DFT results

MnNa<sub>6</sub>Se<sub>4</sub> (space group P6<sub>3</sub>mc, hexagonal) by r2SCAN+rVV10 shifted to the HSE06 gap => calculated absorption onset energy minus bandgap 0.09 eV, direct absorption onset at α = 10 μm⁻¹ 3.76 eV, α at 589 nm (direct transitions only) 0.00 per μm, limiting efficiency of a 0.5-micrometre-thick solar cell based on the direct absorption spectrum 8.6 %
InF (space group Pbcm, orthorhombic) by r2SCAN+rVV10 shifted to the HSE06 gap => calculated absorption onset energy minus bandgap 1.11 eV, direct absorption onset at α = 10 μm⁻¹ 2.38 eV, α at 589 nm (direct transitions only) 2.8 per μm, limiting efficiency of a 0.5-micrometre-thick solar cell based on the direct absorption spectrum 8.7 %
ULa<sub>2</sub>Na<sub>3</sub>S<sub>6</sub> (space group C2/m, monoclinic) by r2SCAN shifted to the HSE06 gap => calculated absorption onset energy minus bandgap 0.04 eV, direct absorption onset at α = 10 μm⁻¹ 1.81 eV, α at 589 nm (direct transitions only) 9.9 per μm, limiting efficiency of a 0.5-micrometre-thick solar cell based on the direct absorption spectrum 31.3 %
AcS<sub>2</sub> (space group P2<sub>1</sub>/c, monoclinic) by r2SCAN+rVV10 shifted to the HSE06 gap => calculated absorption onset energy minus bandgap 1.32 eV, direct absorption onset at α = 10 μm⁻¹ 3.09 eV, α at 589 nm (direct transitions only) 0.00 per μm, limiting efficiency of a 0.5-micrometre-thick solar cell based on the direct absorption spectrum 2.4 %
RhCa<sub>2</sub>SbO<sub>6</sub> (space group P2<sub>1</sub>/c, monoclinic) by r2SCAN shifted to the HSE06 gap => calculated absorption onset energy minus bandgap 0.20 eV, direct absorption onset at α = 10 μm⁻¹ 3.22 eV, α at 589 nm (direct transitions only) 0.00 per μm, limiting efficiency of a 0.5-micrometre-thick solar cell based on the direct absorption spectrum 7.8 %
VSe<sub>2</sub> (space group P-6m2, hexagonal) by r2SCAN+rVV10 shifted to the HSE06 gap => calculated absorption onset energy minus bandgap 0.26 eV, direct absorption onset at α = 10 μm⁻¹ 1.51 eV, α at 589 nm (direct transitions only) 39 per μm, limiting efficiency of a 0.5-micrometre-thick solar cell based on the direct absorption spectrum 17.2 %
YAgCsCl<sub>6</sub> (space group C2, monoclinic) by r2SCAN+rVV10 shifted to the HSE06 gap => calculated absorption onset energy minus bandgap 0.10 eV, direct absorption onset at α = 10 μm⁻¹ 2.58 eV, α at 589 nm (direct transitions only) 0.17 per μm, limiting efficiency of a 0.5-micrometre-thick solar cell based on the direct absorption spectrum 13.0 %
Ru<sub>2</sub>MnBa<sub>3</sub>O<sub>9</sub> (space group P-3m1, trigonal) by r2SCAN+U shifted to the HSE06 gap => calculated absorption onset energy minus bandgap 0.13 eV, direct absorption onset at α = 10 μm⁻¹ 2.44 eV, α at 589 nm (direct transitions only) 2.4 per μm, limiting efficiency of a 0.5-micrometre-thick solar cell based on the direct absorption spectrum 20.2 %